At the DFT-r2SCAN level, the CuY3GeS7(10-10) surface [#173] (terminated by S over S and Y) shows an outward displacement of the outermost S atoms relative to the slab centre of -0.03 Å. According to r²SCAN shifted to the HSE06 gap, Rb3TlPu2O9 [P-3m1] has an ordinary-ray index of refraction at a wavelength of 589 nm of 3.41 and a refractive index for 589 nm light polarised parallel to the c-axis of 3.88. According to r²SCAN+D3(BJ), Mg2Al3InSe8 [R-3m] (remark: doubtful: it includes the strain energy of another functional's geometry) has an E_form of -1.06 eV atom⁻¹. At the DFT-r2SCAN level, Al3Ru4Si [#166] shows a luminous transmittance of a 10 nm thick film of 60 %, a hyperbolic bandwidth of 0.00 eV and an interband ε_2 averaged over 800–2500 nm of 5.5. According to DFT-r2SCAN, Cu8Be [I4/mmm] (spin-orbit: if heavy) has a r2SCAN square-wire resistivity ρ (w = 8 nm, T = 300 K, any SOC correction included) of 10.5 micro-ohm cm. According to DFT-r2SCAN, VSrOSe2 [#12] has a relative change in magnetic moment per unit volumetric strain, (dM/M)/(dV/V) of 0.72 and an inverse volume compressibility of 73.2 GPa. According to PET-OMat-S (machine-learned potential), NiPtCa2O6 [#148] has a cell volume per atom of 11.8 Å3/atom. According to HSE06 + spin-orbit coupling, the junction between Ge and Al0.3125Ga0.6875As0.625P0.375, pseudomorphic on Ge(110) (remark: this method failed a lab check: barrier for electrons) has a CBO (Al0.3125Ga0.6875As0.625P0.375 − Ge) of 0.324 eV. According to DFT-r2SCAN, TaZr4Hf3N8 [#166] has a Hf 5d partial density of states at the Fermi level per eV per Hf atom of 0.36, a Zr 4d partial density of states at the Fermi level per eV per Zr atom of 0.58, a Ta 5d partial density of states at the Fermi level per eV per Ta atom of 0.77 and a N 2p partial density of states at the Fermi level per eV per N atom of 0.11. At the PBEsol+D3 level, MgHg4Se2Te3 [R3m] shows a calculated electronic band gap of 0.00 eV. At the r²SCAN with HSE06's shift level, amorphous Si0.54Mg0.29Sr0.12B0.05O1.043N0.348 (remark: a learned potential made the glass) shows a calculated optical band gap (Tauc) of 5.340 eV and an optical constant n at 633 nm of 1.699. At the isotropic Eliashberg theory in r²SCAN level, tetratitanium heptoxide (Ti4O7) [#12] (spin-orbit: if heavy) shows an isotropic Eliashberg T_c of 1.4 K. According to DFT-r2SCAN, Ga8ZnAg2 [#12] has a Bader partial charge averaged over Ag sites of -0.27 e, a Bader partial charge averaged over Zn sites of 0.14 e and a Bader partial charge averaged over Ga sites of 0.05 e. According to DFT-PBEsol, barium iron tantalate (Ba2FeTaO6) [#225] (120-degree spiral spin configuration) has an avg. NN distance r_NN of 2.172 Å. According to DFT-r2SCAN, HgCdCaF6 [#44] has a wavenumber of the lowest-lying optical phonon at the Brillouin zone centre (negative if imaginary) of 82.66 cm⁻¹, a direction-averaged optical dielectric constant of 2.689 and a long-wavelength refractive index n_∞ averaged over polarisation directions of 1.640. At the r²SCAN with HSE06 band edges level, tin on the bismuth site (Sn_{Bi}) in alpha-bismuth tetratitanate (under the most favorable growth conditions for the defect) shows a defect formation energy ΔH_D,q (q = +1, E_F = E_V) of -0.41 eV, a defect formation energy ΔH_D,q (q = 0, E_F = E_V) of 1.78 eV and a defect formation energy ΔH_D,q (q = -1, E_F = E_V) of 3.65 eV.